Simulation summary

Compound	Space group	Method	Remark	Result
In<sub>4</sub>NP<sub>2</sub>Sb	Pm	PET-MAD-S 1.6 (machine-learned potential)	-	unit cell volume 198.6 Å³; number of atoms in the cell 8; volume per atom 24.83 Å³
TiSn<sub>3</sub>O<sub>5</sub>	P4mm	r2SCAN	-	unit cell volume (Z = 1) 135.5 Å³; volume per atom 15.05 Å³
Mo<sub>2</sub>Ge	P-31m	PBEsol	-	unit cell volume 162.8 Å³; number of formula units Z 3; volume per atom 18.09 Å³
Cs<sub>2</sub>CdBr<sub>3</sub>Cl	Immm	r2SCAN+rVV10	-	unit cell volume 510.0 Å³; number of formula units Z 2
Ti<sub>5</sub>Ga	Cmmm	PBEsol	-	unit cell volume (12 atoms) 192.5 Å³; volume per atom 16.04 Å³
CaAlGaTe4	Ama2	r2SCAN	-	unit cell volume (28 atoms) 898.0 Å³
Cs<sub>3</sub>Ti<sub>2</sub>Cl<sub>9</sub>	P6<sub>3</sub>/mmc	r2SCAN+U+rVV10	-	unit cell volume (Z = 2) 807.0 Å³
SiNCl	Pca2<sub>1</sub>	r2SCAN+rVV10	-	unit cell volume (12 atoms) 208.4 Å³; volume per atom 17.37 Å³
cinnabar HgTe	P3<sub>1</sub>21	r2SCAN+rVV10	-	unit cell volume (6 atoms) 185.0 Å³; volume per atom 30.84 Å³
YSc4AlN6	P3m1	PBEsol	doubtful: it relaxed to a cell whose proportions differ from the given one's by over 8%	unit cell volume 134.2 Å³; number of formula units Z 1
Li<sub>12</sub>Nb<sub>2</sub>Sb<sub>2</sub>O<sub>15</sub>(O<sub>2</sub>)	Cm	HSE06	-	unit cell volume 619.7 Å³; number of formula units Z 2
PbTa2O6	P-31m	LDA	-	unit cell volume (9 atoms) 124.6 Å³
Sr<sub>4</sub>Ti<sub>4</sub>N<sub>7</sub>	P-42m	r2SCAN	-	unit cell volume 233.4 Å³; number of formula units Z 1
MgAl<sub>3</sub>	Fmmm	PBEsol	-	unit cell volume (Z = 4) 279.6 Å³
Au<sub>2</sub>AgSn	P-6m2	PBEsol	-	unit cell volume (Z = 1) 84.53 Å³
AuGaSe<sub>2</sub>	P1	rVV10	-	unit cell volume 101.7 Å³; number of atoms in the cell 4